Calculated properties

At the r2SCAN+rVV10 level, PbBiBS$_{4}$ [P2$_{1}$, No. 4] shows a cell volume V (Z = 2) of 326.3 Å³ and a volume per atom of 23.31 Å³.
According to DFT-PBEsol, CV$_{2}$ [P$\bar{3}$m1, No. 164] has a cell volume V of 31.96 Å³ and a number of atoms in the cell of 3.
According to DFT-r2SCAN, LaRuB [P2$_{1}$/c, No. 14] has a cell volume V (Z = 4) of 228.0 Å³.
At the DFT (LDA) level, Mn2CoMg [F-43m] (remark: not the ground state; doubtful) shows a cell volume V (Z = 4) of 183.5 Å³.
At the DFT-HSE06 level, PbSiOSe$_{2}$ [P2$_{1}$2$_{1}$2$_{1}$, No. 19] shows a cell volume V (Z = 4) of 506.4 Å³.
According to DFT-HSE06, CrAlF$_{6}$ [R$\bar{3}$, No. 148] has a cell volume V (hexagonal axes) of 283.3 Å³ and a number of atoms in the cell of 24.
According to BLYP, CaMg$_{2}$Sb$_{2}$ [P$\bar{3}$m1, No. 164] has a cell volume V of 150.3 Å³ and a number of formula units Z of 1.
At the PBE+D3(BJ) level, AsSb$_{3}$Se$_{3}$Te$_{3}$ [R3m, No. 160] shows a cell volume V (hexagonal axes) of 825.1 Å³, a number of atoms in the cell of 30 and a volume per atom of 27.50 Å³.
At the PET-OMat-S (machine-learned potential) level, PtGe2 [Pnnm] shows a cell volume V of 109.2 Å³, a number of formula units Z of 2 and a volume per atom of 18.20 Å³.
At the PET-OMAD-S (machine-learned potential) level, Hg$_{4}$ZnCdTe$_{6}$ [C2, No. 5] shows a cell volume V (24 atoms) of 704.1 Å³.
According to SevenNet-l3i5 (machine-learned potential), K$_{3}$Ba$_{6}$Bi$_{2}$SbO$_{3}$ [C2/m, No. 12] has a cell volume V (Z = 2) of 961.5 Å³.
At the DFT-r2SCAN level, Al$_{2}$IrO$_{5}$ [Pnna, No. 52] shows a cell volume V of 304.0 Å³ and a number of atoms in the cell of 32.
According to r2SCAN+D3(BJ), Sc$_{3}$YO$_{6}$ [R$\bar{3}$, No. 148] has a cell volume V (hexagonal axes, Z = 6) of 757.8 Å³ and a volume per atom of 12.63 Å³.
At the MACE-MPA-0 (machine-learned potential) level, Ru3Rh3Co [R3m] shows a cell volume V (hexagonal axes) of 289.5 Å³ and a number of formula units Z of 3.
According to rigid-ion Morse (force field), Mg$_{2}$ZrO$_{4}$ [Fd$\bar{3}$m, No. 227] has a cell volume V of 685.5 Å³ and a number of atoms in the cell of 56.
At the r2SCAN+rVV10 level, CuBe$_{3}$S$_{4}$ [I$\bar{4}$2m, No. 121] shows a cell volume V of 240.8 Å³, a number of atoms in the cell of 16 and a volume per atom of 15.05 Å³.
At the AM05 level, Pt$_{3}$Al [R$\bar{3}$m, No. 166] shows a cell volume V (hexagonal axes, 12 atoms) of 173.2 Å³.
At the r2SCAN+D3(BJ) level, Rb$_{2}$LiTcO$_{4}$ [I$\bar{4}$, No. 82] shows a cell volume V (Z = 2) of 261.4 Å³ and a volume per atom of 16.34 Å³.
At the DFT-r2SCAN level, CsRbLa$_{2}$O$_{4}$ [P$\bar{6}$m2, No. 187] shows a cell volume V of 163.5 Å³ and a number of atoms in the cell of 8.
According to DFT (LDA), Ti2SiPTe2 [P-4m2] has a cell volume V (Z = 1) of 115.5 Å³.
At the DFT-PBEsol level, Ti$_{5}$W$_{2}$ [I4/mmm, No. 139] shows a cell volume V of 228.2 Å³, a number of formula units Z of 2 and a volume per atom of 16.30 Å³.
According to DFT-r2SCAN, Ti2VMo2 [R-3m] has a cell volume V (hexagonal axes, 15 atoms) of 230.9 Å³ and a volume per atom of 15.39 Å³.
According to DFT-r2SCAN, SrTa$_{2}$P$_{2}$O$_{11}$ [Cm, No. 8] has a cell volume V of 442.7 Å³, a number of atoms in the cell of 32 and a volume per atom of 13.84 Å³.
According to DFT-PBEsol, CdHgTe$_{2}$ [P3m1, No. 156] has a cell volume V (8 atoms) of 274.0 Å³ and a volume per atom of 34.25 Å³.